DFT results

[r2SCAN meta-GGA] monoclinic Na2ZnInF8 [P2/m]: volume of the conventional unit cell = 160.7 Å³, number of atoms in the cell = 12, volume per atom = 13.39 Å³
[HSE06+D3] rhombohedral HfZrSnS6 [R3]: volume of the conventional unit cell (hexagonal axes, Z = 3) = 630.6 Å³
[r2SCAN+rVV10] monoclinic PdBrCl [P21/c]: volume of the conventional unit cell = 292.2 Å³, number of formula units Z = 4, volume per atom = 24.35 Å³
[PET-OMAD-S+D3(BJ) (machine-learned potential)] monoclinic MgWO4: volume of the conventional unit cell = 129.1 Å³, number of formula units Z = 2
[SevenNet-l3i5 (machine-learned potential)] Ni6Si2Ge [P-6] (remark: doubtful: it relaxed to a cell whose proportions differ from the given one's by over 8%): volume of the conventional unit cell = 103.6 Å³, number of atoms in the cell = 9
[r2SCAN+U] trigonal AcMo(PO4)2 [P-3]: volume of the conventional unit cell = 158.5 Å³, number of formula units Z = 1
[MACE-MPA-0 (machine-learned potential)] rhombohedral PdNi3Si4 [R3]: volume of the conventional unit cell (hexagonal axes) = 286.5 Å³, number of formula units Z = 3
[r2SCAN meta-GGA] rhombohedral In2GaAl2P5 [R3m]: volume of the conventional unit cell (hexagonal axes) = 674.6 Å³, number of formula units Z = 3, volume per atom = 22.49 Å³
[r2SCAN meta-GGA] NaCl-type TmAs: volume of the conventional unit cell = 193.2 Å³, number of atoms in the cell = 8
[DFT (PBEsol)] tetragonal Ga4Al2Sb3As3 [P-4m2]: volume of the conventional unit cell (12 atoms) = 308.8 Å³, volume per atom = 25.74 Å³
[PET-MAD-S 1.6 (machine-learned potential)] PbSn5Se6 [C2/m]: volume of the conventional unit cell = 667.2 Å³, number of atoms in the cell = 24
[HSE06 hybrid DFT] tetragonal AgZnCdTlS4 [I-4]: volume of the conventional unit cell = 385.1 Å³, number of formula units Z = 2
[HSE06 hybrid DFT] Cu6PS5Br [R3c]: volume of the conventional unit cell (hexagonal axes) = 1386 Å³, number of formula units Z = 6
[SevenNet-l3i5 (machine-learned potential)] monoclinic La2InGaO6 [P21/c]: volume of the conventional unit cell (20 atoms) = 267.4 Å³
[DFT (PBEsol)] trigonal HfTaN2 [P-3m1]: volume of the conventional unit cell (4 atoms) = 44.71 Å³
[DFT (PBEsol)] L12 TiAl3 [Pm-3m]: volume of the conventional unit cell = 61.58 Å³, number of formula units Z = 1
[HSEsol] orthorhombic K2AgAs [Cmcm]: volume of the conventional unit cell (16 atoms) = 467.2 Å³, volume per atom = 29.20 Å³
[DFT (PBEsol)] orthorhombic Ba3Mg2Ir4 [Amm2]: volume of the conventional unit cell = 446.4 Å³, number of atoms in the cell = 18
[r2SCAN meta-GGA] tetragonal CaPd5Ge2 [I4/mmm]: volume of the conventional unit cell (16 atoms) = 259.8 Å³, volume per atom = 16.24 Å³
[BEEF-vdW] Cu2ZnGeTe4 [I-4]: volume of the conventional unit cell (16 atoms) = 461.9 Å³
[MACE-MPA-0+D3(BJ) (machine-learned potential)] monoclinic MgZn5O6 [Cm]: volume of the conventional unit cell = 290.4 Å³, number of formula units Z = 2
[r2SCAN+rVV10] CaTe2 [Pnnm]: volume of the conventional unit cell (6 atoms) = 218.6 Å³
[DFT (PBEsol)] orthorhombic CoFe [Cmme]: volume of the conventional unit cell = 86.79 Å³, number of atoms in the cell = 8
[r2SCAN meta-GGA] Ba2PdZn6 [P-3m1]: volume of the conventional unit cell = 208.6 Å³, number of atoms in the cell = 9
[r2SCAN meta-GGA] tetragonal HfRh2Si2 [I4/mmm]: volume of the conventional unit cell (10 atoms) = 150.3 Å³
[GAM] monoclinic InGa3P3Sb [Pm]: volume of the conventional unit cell (8 atoms) = 198.0 Å³
[r2SCAN meta-GGA] orthorhombic Co4Pd4SnGe3 [Amm2]: volume of the conventional unit cell (24 atoms) = 344.4 Å³
[r2SCAN meta-GGA] L10 CoNi: volume of the conventional unit cell (2 atoms) = 21.24 Å³
[r2SCAN+rVV10] half-Heusler YPtBi: volume of the conventional unit cell (Z = 4) = 297.4 Å³
[PET-OMAD-S (machine-learned potential)] CsPbI3 [Cmcm]: volume of the conventional unit cell (Z = 4) = 881.0 Å³, volume per atom = 44.05 Å³
[r2SCAN meta-GGA] trigonal Si3Sn2C [P321]: volume of the conventional unit cell = 241.0 Å³, number of atoms in the cell = 12
[r2SCAN meta-GGA] cubic BaPbHfZrO6 [F-43m]: volume of the conventional unit cell (40 atoms) = 579.5 Å³